MgGeO3 [P4mm] by LDA => conventional cell volume (5 atoms) 54.89 Å³
GaSi64 [P-43m, cubic] by r²SCAN => conventional cell volume 1302 Å³, number of atoms in the cell 65, volume per atom 20.03 Å³
Ca6Cd2N [Fm-3m, cubic] by BEEF-vdW => conventional cell volume 1065 Å³, number of formula units Z 4
AuCa4Pd [Pmn2_1, orthorhombic] by r²SCAN => conventional cell volume 334.4 Å³, number of atoms in the cell 12, volume per atom 27.87 Å³
BeLu2O4 [C2/m, monoclinic] by r²SCAN => conventional cell volume (Z = 4) 276.6 Å³
CuPt-ordered AsIn2P by PBEsol => conventional cell volume (hexagonal axes) 319.6 Å³, number of formula units Z 3, volume per atom 26.63 Å³
CsH2Se2Tl [I4/m, tetragonal] by r2SCAN+rVV10 => conventional cell volume 609.6 Å³, number of atoms in the cell 24
Ba2BiO6Pb [C2/m, monoclinic] by r²SCAN => conventional cell volume (Z = 2) 323.6 Å³, volume per atom 16.18 Å³
As4Li5MgNiV [I222, orthorhombic] by r2SCAN+rVV10 => conventional cell volume 410.2 Å³, number of atoms in the cell 24, volume per atom 17.09 Å³
tetragonal O3W [P4/ncc, tetragonal] by PBEsol => conventional cell volume (16 atoms) 216.9 Å³, volume per atom 13.55 Å³
O3ZnZr [R-3, rhombohedral] by PET-OMat-S (machine-learned potential) => conventional cell volume (hexagonal axes) 360.7 Å³, number of formula units Z 6, volume per atom 12.02 Å³
BeCdO2 [P-42_1m, tetragonal] by r²SCAN => conventional cell volume 329.0 Å³, number of atoms in the cell 32
S4TeY4 [P-1, triclinic] by r²SCAN => conventional cell volume 232.5 Å³, number of formula units Z 1
In4AsN3 [Cm] by LDA => conventional cell volume 288.7 Å³, number of formula units Z 2
Mg5Zn [Amm2, orthorhombic] by PET-OMAD-S (machine-learned potential) => conventional cell volume 247.8 Å³, number of atoms in the cell 12, volume per atom 20.65 Å³
CoPaZr [P4/mbm, tetragonal] by r²SCAN => conventional cell volume 226.9 Å³, number of atoms in the cell 12
Au4BiSbSr4 [P4/m, tetragonal] by r2SCAN+SOC => conventional cell volume (10 atoms) 281.8 Å³, volume per atom 28.18 Å³
La2OY2 [P4/mmm, tetragonal] by MACE-MPA-0 (machine-learned potential) => conventional cell volume (Z = 1) 132.2 Å³
BiO4P [Cmcm, orthorhombic] by PBEsol => conventional cell volume (24 atoms) 320.0 Å³, volume per atom 13.34 Å³
Al3FeRh2 [P4/mmm, tetragonal] by r²SCAN => conventional cell volume (Z = 1) 77.82 Å³
Ca4O5Sr [I4/m, tetragonal] by AM05 => conventional cell volume (20 atoms) 287.5 Å³
MoCrO6 [Amm2] by PET-OMAD-S (machine-learned potential) => conventional cell volume (Z = 2) 220.0 Å³
Mn4NbP2 [P4_2/mnm, tetragonal] by MACE-MPA-0 (machine-learned potential) => conventional cell volume 165.7 Å³, number of formula units Z 2
LaLuO3 [P-3m1, trigonal] by PBE => conventional cell volume (10 atoms) 145.9 Å³